Calculated properties

r²SCAN+rVV10 predicts that amorphous Si72Ca17Y11 oxynitride with 20% N (remark: a learned potential made the glass) has an electronic dielectric constant εel of 2.91 and a static dielectric constant of 8.16.